Q: What does r²SCAN with HSE06 band edges give for a film of iridium monosilicide on a-Al2O3 (remark: a learned potential made the glass; doubtful)?
A: The Schottky barrier Φp is 3.98 eV.

Task: estimate the PET-OMat-S (machine-learned potential) result for Nb3InC (space group Cmcm).
Answer: bulk modulus 154 GPa

Q: What does DFT-r2SCAN give for LaNi4B (space group P6/mmm)?
A: The phonon cutoff frequency is 581 cm⁻¹, the phonon band centre is 225 cm⁻¹, the Debye temperature from the first moment of the phonon density of states is 432 K, the largest frequency gap in the phonon band structure is 191 cm⁻¹, the zero-point vibrational energy is 41.9 meV atom⁻¹ and the constant-volume specific heat (Cv, 298 K) is 0.345 kJ/(kg K).

Q: What does DFT-PBEsol give for InAsO4 (space group I41/amd) (remark: without LO-TO splitting)?
A: The maximum zone-center phonon frequency (no LO-TO splitting) is 855 cm⁻¹.